First-principles data

## ZnSnAs2 (R3m)
r2SCAN+rVV10 results
EF-referenced center of mass of the occupied As 4s partial DOS: -11.16 eV
As 4p PDOS per atom integrated over occupied states: 4.0
EF-referenced center of mass of the occupied As 4p partial DOS: -3.19 eV

## URhCsSe₃ (Cmcm)
r2SCAN+rVV10 results
EF-referenced center of mass of the occupied U 5f partial DOS: -0.97 eV
Se 4p PDOS per atom integrated over occupied states: 4.4
EF-referenced center of mass of the occupied Se 4p partial DOS: -3.24 eV

## Mo₆YTe₈ (R3̄)
r2SCAN+rVV10 results
EF-referenced center of mass of the occupied Te 5p partial DOS: -3.30 eV

## Ga₃Zr₄Hf₂C₃ (C2/c)
r2SCAN meta-GGA results
EF-referenced center of mass of the occupied Ga 4p partial DOS: -1.92 eV
C 2p PDOS per atom integrated over occupied states: 3.3
EF-referenced center of mass of the occupied C 2p partial DOS: -3.20 eV

## HfCu₂Li₂Te₄ (C2/m)
r2SCAN+rVV10 results
EF-referenced center of mass of the occupied Te 5p partial DOS: -3.36 eV

## LaCa₆Te₈ (Fm3̄m)
r2SCAN+rVV10 results
EF-referenced center of mass of the occupied Te 5p partial DOS: -1.38 eV

## Mn₄BiSe₈ (R3̄m)
r2SCAN+rVV10 results
EF-referenced center of mass of the occupied Se 4p partial DOS: -3.20 eV

## YFeBC (P4/nmm)
r2SCAN meta-GGA results
EF-referenced center of mass of the occupied C 2p partial DOS: -2.99 eV